Calculated properties

Zr2CBi (P6_3/mmc, hexagonal) was studied in r2SCAN, where its volume of the unit cell (8 atoms) equals 150.6 Å³ and its volume per atom equals 18.82 Å³.
Within r2SCAN, V2AuC (R3m, rhombohedral) is found to have a volume of the unit cell (hexagonal axes, 12 atoms) of 148.4 Å³.
Ge7C (P3m1, trigonal) was studied in PET-MAD-S 1.6 (machine-learned potential), where its volume of the unit cell equals 160.7 Å³ and its number of atoms in the cell equals 8.
CsCl-type PdAl was studied in MEAM (force field), where its volume of the unit cell equals 26.47 Å³, its number of formula units Z equals 1 and its volume per atom equals 13.23 Å³.